First-principles data

We ran DFT-r2SCAN on Sc3MgCo2 (P4/mmm) and found that its net magnetization is 0.2 Bohr magnetons per atom.
We ran an independent-particle absorption spectrum with spin-orbit coupling (r2SCAN, with HSE06's shift) on anti-Ruddlesden-Popper Ba4Bi2O (gap: HSE06, wavelength: 589, thickness: 500) and found that its calculated energy of the absorption threshold above the fundamental gap, including spin–orbit interaction is 0.09 eV, its n(589 nm) with SOC is 3.35 and its Δn (589 nm, with SOC) is 0.312.
When rutile-type ruthenium oxide (at 600 kelvin) is calculated with DFT-r2SCAN, the median phonon mean free path for heat conduction is 39 nm, the median group velocity v_g of the heat carriers is 4.2 km/s and the median phonon scattering time for heat-carrying modes is 7.7 ps.
We ran DFT-PBEsol on Sr3Sb2O8 (R-3m) and found that its softest optical mode frequency at q = 0 (negative if unstable) is -110.8 cm⁻¹, its mean clamped-ion dielectric constant is 3.719, its zero-frequency electronic refractive index (directional average) is 1.929 and its n_e − n_o is 0.017.
When AcSiBO5 (P3121) is calculated with DFT-r2SCAN, the formation energy from the elements is -3.3 eV/atom.
When the RhSi/Si (110) interface, with Al segregation is calculated with r2SCAN with HSE06 band edges (remark: this method failed its lab check), the n-type SBH is 0.61 eV and the p-type SBH is 0.51 eV.
We ran r2SCAN+rVV10 on RbTlNpBr6 (P-31c) and found that its hull distance is 59 meV/atom, its atomization energy per atom is 3.46 eV/atom and its crystal density is 4.75 g/cm^3.
We ran r2SCAN with HSE06 band edges on a Te vacancy defect (Vac_Te) in Mg3TeO6 (magnesium orthotellurate) (R-3) (Wyckoff position 3b at (0, 0, 0.5)) and found that its number of unpaired electrons per defect of charge -3 is 1, its number of unpaired electrons per defect of charge -4 is 2 and its number of unpaired electrons per defect of charge -5 is 1.
When Pt4In3Al (I4/mmm) is calculated with PET-OMAD-S (machine-learned potential), the formation energy from the elements is -0.5 eV/atom.
When BaCoAl4Si2 (P4/mmm) is calculated with DFT-r2SCAN, the number of 5p electrons per barium atom in filled states is 5.9, the E_F-referenced center of mass of the occupied Ba 5p partial DOS is -13.21 eV, the number of 3d electrons per cobalt atom in filled states is 8.1, the E_F-referenced center of mass of the occupied Co 3d partial DOS is -1.46 eV, the number of 3p electrons per aluminum atom in filled states is 2.1 and the E_F-referenced center of mass of the occupied Al 3p partial DOS is -3.72 eV.
We ran DFT-PBEsol on the (100) surface plane of NaBeP (P4/nmm) (film thickness 7.5 Å) and found that its surface EA is 2.5 eV.
We ran DFT-r2SCAN on Ba4Ni2O7 (C2/m) and found that its highest magnetic moment on any atom is 0.75 μB, its net magnetization is 0.06 T and its energy change from FM to the most stable non-FM ordering is -24.8 meV per magnetic atom.
We ran DFT-r2SCAN on Th6Mn23 (Fm-3m) and found that its imaginary part of the interband dielectric function at 3 eV is 12 and its imaginary part of the interband dielectric function at 5 eV is 8.5.
We ran r2SCAN+rVV10 on a film of tetragonal Ti5Te4 (110) on cubic Gd2O3 (110) and found that its minimum interfacial distance is 1.92 angstrom and its interface dipole Δ is 2.12 eV.
We ran r2SCAN+U+rVV10 on KCuBr2F (P21/m) and found that its d_NN(Cu–F) is 1.85 angstrom, its d_NN(Cu–Br) is 2.37 angstrom and its d_NN(K–F) is 2.54 angstrom.
We ran HSE06 with spin–orbit coupling on holes in Ba2InAlO5 (P63/mmc) and found that its Seebeck coefficient S at T = 600 K and doping concentration 1e+18 cm⁻³ is 788 μV K⁻¹, its Seebeck coefficient S at T = 600 K and doping concentration 1e+19 cm⁻³ is 590 μV K⁻¹, its Seebeck coefficient S at T = 600 K and doping concentration 1e+20 cm⁻³ is 392 μV K⁻¹ and its Seebeck coefficient S at T = 600 K and doping concentration 1e+21 cm⁻³ is 196 μV K⁻¹.
When BeGaAlSe4 (I-4) is calculated with DFT-r2SCAN, the d_NN(Be–Se) is 2.25 angstrom, the d_NN(Al–Se) is 2.40 angstrom and the d_NN(Ga–Se) is 2.42 angstrom.
When Ca8AuBi5 (I-4) is calculated with r2SCAN+rVV10, the ab-plane effective electron mass is 1.2 m_e and the m_e*[001] is 1.7 m_e.
When AgRhSnS4 (Imma) (at 600 kelvin) is calculated with DFT-r2SCAN, the frequency at which the normalised accumulated lattice thermal conductivity for 100 nm crystallites reaches 50% is 49 cm⁻¹ and the frequency at which the normalised accumulated lattice thermal conductivity for 100 nm crystallites reaches 90% is 197 cm⁻¹.
When MgTiNb (Cmme) is calculated with DFT-r2SCAN, the net magnetization is 0.0 Bohr magnetons per atom.
When CuScGeSe3 (Cmcm) is calculated with r2SCAN shifted to the HSE06 gap, the refractive index n_a at 589 nm is 4.84, the refractive index for 589 nm light polarised parallel to the b-axis is 3.54 and the refractive index at 589 nm for light polarized along c is 4.35.
When CaAl2As2O7 (R32) is calculated with DFT-r2SCAN, the hull distance is 18 meV/atom, the atomization energy per atom is 5.41 eV/atom and the crystal density is 3.41 g/cm^3.
We ran DFT-PBEsol on InGa5ScN7 (R3m) (remark: doubtful) and found that its mean clamped-ion dielectric constant is 6.679 and its zero-frequency electronic refractive index (directional average) is 2.584.
When Be2Al6O11 (P-1) is calculated with DFT-HSE06, the bulk modulus calculated with the HSE06 hybrid functional is 229 GPa, the G_HSE06 is 147 GPa and the Young's modulus calculated with HSE06 is 364 GPa.
When Cu2CoO3 (Pmmn) (at 300 kelvin) is calculated with r2SCAN+U, the frequency at which the normalised accumulated lattice thermal conductivity for 100 nm crystallites reaches 50% is 110 cm⁻¹ and the frequency at which the normalised accumulated lattice thermal conductivity for 100 nm crystallites reaches 90% is 264 cm⁻¹.
When SrPdSn4 (Cmcm) is calculated with DFT-r2SCAN, the density of states at the Fermi level with spin-orbit coupling is 0.45 per eV per atom.
When K3Na3CrBr8 (C2/m) is calculated with r2SCAN with spin–orbit coupling, the m_L(Cr) with the spin axis along [0.97 0 1] is -0.007 μB.
We ran r2SCAN+rVV10 on a film of CuZn (110) on MnP-structured PtSi (011) and found that its separation work is 2.28 J m-2, its min(W_sep, 2γ_metal) is 2.28 J m-2, its contact angle (CA) is 66 degrees and its equilibrium interface separation d_eq is 1.83 angstrom.
When YCoGe3 (Cmmm) is calculated with DFT-r2SCAN, the average atomic basin volume of yttrium from Bader analysis is 15.4 Å³, the average atomic basin volume of cobalt from Bader analysis is 14.3 Å³ and the average atomic basin volume of germanium from Bader analysis is 19.9 Å³.
When Mg3InTe4 (I-42m) is calculated with r2SCAN+rVV10, the reflectance at 450 nm is 26 %, the reflectance at 550 nm is 24 %, the reflectance at 633 nm is 21 % and the reflectance at 650 nm is 21 %.
When ScTaO4 (scandium tantalate) (P21/c) is calculated with PET-OMAD-S (machine-learned potential), the arithmetic mean of the Voigt and Reuss shear moduli is 93.99 GPa, the E_VRH is 243.7 GPa, the Hill-averaged Poisson ratio is 0.296, the v_L (polycrystal) is 6.912 km/s, the v_t (polycrystal) is 3.717 km/s and the Debye temperature Θ_D from the average sound velocity is 542.8 K.
We ran r2SCAN+U on BiCr2GeO8 (Cmmm) and found that its density of states at the Fermi level with spin-orbit coupling is 0.24 per eV per atom.